First-principles data

cubic MoCo2 [Fd-3m]; PBEsol (remark: doubtful); unit-cell volume 278.3 Å³; number of formula units Z 8; volume per atom 11.59 Å³
orthorhombic Ni2AlGe3 [C2221]; r²SCAN; unit cell volume (24 atoms) 343.4 Å³